DFT results

r²SCAN predicts that Co6LiP4 (No. 187) has a bulk modulus B of 210 GPa.